First-principles data

compound, symmetry, method, result
Sc3GaN4, R-3m, PET-OMat-S+D3(BJ) (machine-learned potential), cell volume V (hexagonal axes) 518.7 Å³; number of formula units Z 6; volume per atom 10.81 Å³
KLiSe, P6̄m2, PET-MAD-S 1.6+D3(BJ) (machine-learned potential), cell volume V 75.80 Å³; number of formula units Z 1; volume per atom 25.27 Å³